Simulation summary

Rb4KNp3O12 (space group I4/mmm), 237Np Mössbauer spectrum; r2SCAN meta-GGA; average isomer shift relative to NpAl2: -64 mm/s